First-principles data

Calculations on InAl₂C (space group R-3m, #166) with MACE-MPA-0 (machine-learned potential) yield a unit cell volume (hexagonal axes) of 194.2 Å³, a number of atoms in the cell of 12 and a volume per atom of 16.18 Å³.
With r²SCAN, we obtain for CaYCu₄ (space group Imm2, #44) a unit cell volume of 215.2 Å³ and a number of atoms in the cell of 12.
With PET-OMAD-S+D3(BJ) (machine-learned potential), we obtain for InGaSe₂ (space group P3m1, #156) a unit cell volume of 402.3 Å³, a number of formula units Z of 4 and a volume per atom of 25.14 Å³.
With GGA-PBEsol, we obtain for Hf2CN4 (space group P-3m1) a unit cell volume of 85.23 Å³, a number of formula units Z of 1 and a volume per atom of 12.18 Å³.
Calculations on ScAlN₂ (space group I4₁/amd, #141) with GGA-PBE yield a unit cell volume of 161.9 Å³ and a number of formula units Z of 4.
Calculations on SnPd2Cu (space group Fm-3m) with LDA yield a unit cell volume (16 atoms) of 235.9 Å³.
With r²SCAN, we obtain for LiLa₂HfS₅ (space group Cmc2₁, #36) a unit cell volume (Z = 4) of 767.9 Å³.
With PET-OMAD-S (machine-learned potential), we obtain for Ca₃Mg₅C₁₆ (space group Fmmm, #69) a volume of the unit cell (96 atoms) of 1371 Å³.
With HSE, we obtain for CaNi₂Al (space group P4/mmm, #123) a volume of the conventional unit cell (4 atoms) of 61.45 Å³.
Calculations on TcAgF₆ (space group R-3, #148) with r²SCAN yield a unit-cell volume (hexagonal axes, 24 atoms) of 340.7 Å³.
With LDA, we obtain for SbNbS₄ (space group P-6m2, #187) a cell volume V of 116.6 Å³, a number of formula units Z of 1 and a volume per atom of 19.44 Å³.
Calculations on Cu₂In₂S₃Se (space group C2, #5) with PET-OMat-S (machine-learned potential) yield a cell volume (16 atoms) of 361.1 Å³.
Calculations on Zr₃TiN₄ (space group R-3m, #166) with GGA-PBE yield a unit cell volume (hexagonal axes) of 275.8 Å³ and a number of formula units Z of 3.
With r²SCAN, we obtain for Th2SiH3 (space group P-3m1) a unit-cell volume of 94.98 Å³ and a number of formula units Z of 1.
Calculations on TcOs₂ (space group P6₃/mmc, #194) with r²SCAN yield a conventional cell volume (Z = 2) of 84.36 Å³.
With GGA-PBEsol, we obtain for orthorhombic PdGe a volume of the unit cell (8 atoms) of 126.7 Å³.
Calculations on MgB₂I₈ (space group P-3m1, #164) with PBE+D3(BJ) yield a volume of the unit cell of 429.4 Å³ and a number of atoms in the cell of 11.
With r²SCAN+U, we obtain for Cr₂MoF₈ (space group C2/m, #12) a unit cell volume (22 atoms) of 278.3 Å³.
Calculations on ZrTiWS₇ (space group P1, #1) with r²SCAN+rVV10 yield a volume of the conventional unit cell of 1195 Å³ and a number of atoms in the cell of 60.
Calculations on Sr3NbAs3O (space group Pnma) with r²SCAN+rVV10 yield a unit cell volume (Z = 4) of 884.2 Å³.
Calculations on ErBi2O4Br (space group P4/mmm) with GGA-PBE yield a unit cell volume (Z = 1) of 141.9 Å³.
Calculations on AlB₅N₅P (space group P3m1, #156) with PBE+D3(BJ) yield a volume of the conventional unit cell of 119.0 Å³ and a number of atoms in the cell of 12.
With r²SCAN+rVV10, we obtain for CuCdIn₄ (space group I422, #97) a unit cell volume (12 atoms) of 261.6 Å³.
Calculations on SbAsTe3 (space group P21/m) with SCAN+rVV10 yield a cell volume V of 313.4 Å³, a number of formula units Z of 2 and a volume per atom of 31.34 Å³.
Calculations on K₁₇Mg₉CdOF₃₅ (space group I4mm, #107) with r²SCAN+rVV10 yield a unit cell volume (126 atoms) of 1806 Å³.
With PBE+U, we obtain for Na₆Mn₂FeO₆ (space group C2/c, #15) a unit cell volume of 829.8 Å³, a number of atoms in the cell of 60 and a volume per atom of 13.83 Å³.
With rev-vdW-DF2, we obtain for Sb₂Se₂Te (space group R-3m, #166) a cell volume (hexagonal axes, Z = 3) of 432.3 Å³ and a volume per atom of 28.82 Å³.
Calculations on niningerite (MgS) with PBEsol+D3 yield a volume of the conventional unit cell of 137.1 Å³ and a number of atoms in the cell of 8.
Calculations on Nb₂CoAl₃ (space group P4/mmm, #123) with r²SCAN yield a volume of the conventional unit cell of 89.40 Å³ and a number of atoms in the cell of 6.
Calculations on RuB (space group Immm, #71) with PET-OMAD-S (machine-learned potential) yield a unit cell volume of 80.99 Å³ and a number of atoms in the cell of 8.
With PET-OMAD-S (machine-learned potential), we obtain for Mg₄Ag₄Sb₃As (space group P-43m, #215) a volume of the unit cell of 262.8 Å³ and a number of formula units Z of 1.
Calculations on Al₃NP₂ (space group C222, #21) with GGA-PBEsol yield a unit cell volume of 394.5 Å³, a number of atoms in the cell of 24 and a volume per atom of 16.44 Å³.